DFT results

LaThB4C2 (No. 166)
functional: r2SCAN
cell volume V (hexagonal axes, Z = 9): 913.0 Å³
volume per atom: 12.68 Å³

hexagonal antiperovskite Ba3NSb (No. 194)
functional: r2SCAN+SOC
conventional cell volume (Z = 2): 333.0 Å³

Lu2MnRhO6 (No. 2)
functional: HSE06
cell volume V (20 atoms): 219.0 Å³

CsLaZr2Se6 (P-6m2)
functional: PET-OMat-S (machine-learned potential)
conventional cell volume: 281.0 Å³
number of atoms in the cell: 10

CrP (No. 194)
functional: PBE
remark: doubtful
conventional cell volume (Z = 2): 69.88 Å³

TbGa3 (No. 194)
functional: r2SCAN
unit cell volume (Z = 2): 153.3 Å³

RhPtAg2Zn4 (No. 123)
functional: r2SCAN+rVV10
volume of the conventional unit cell (Z = 1): 115.5 Å³

Pt4In3Ge (No. 139)
functional: PBEsol
unit cell volume: 273.3 Å³
number of formula units Z: 2